First-principles data

crystal  symmetry  theory  shear modulus [GPa]  Young's modulus [GPa]  Poisson ratio  density [g/cm³]  hydrostatic bulk modulus [GPa]  universal anisotropy index
AgCa5Ga4  P4/mmm  r2SCAN  27.4  67.5  0.23  3.99  42.0  1.1
La3MoO6  R-3  r2SCAN+U  38.5  105  0.36  6.12  116  1.2